Calculated properties

## Pd₄Y₂GeSi₃ (space group #115)
DFT-r2SCAN results
remark: metallic, and in good metals electrons carry most of the heat
longitudinal sound velocity: 5.10 km/s
speed of sound (transverse waves): 2.31 km/s
Debye sound velocity vD: 2.60 km/s
Debye characteristic temperature: 299 K
minimum phonon thermal conductivity: 0.80 W m-1 K-1

## CsMo6Se7 (space group R-3)
DFT-r2SCAN results
remark: metallic, and in good metals electrons carry most of the heat
longitudinal sound velocity: 2.88 km/s
minimum phonon thermal conductivity: 0.38 W m-1 K-1